compound & space group & functional & remark & result \\
\hline
CrAl & Pm-3m & DFT-PBEsol & not the ground state & conventional cell volume 27.09 Å³; number of atoms in the cell 2 \\
Pd5Ag3 & Fmmm & DFT-PBEsol & - & conventional cell volume 488.0 Å³; number of atoms in the cell 32 \\
NbZnGa & P4/nmm & DFT-r2SCAN & - & conventional cell volume (Z = 2) 93.16 Å³; volume per atom 15.53 Å³ \\
LiNiC2O6 & R-3 & DFT-PBEsol & - & conventional cell volume (hexagonal axes, Z = 3) 262.3 Å³; volume per atom 8.742 Å³ \\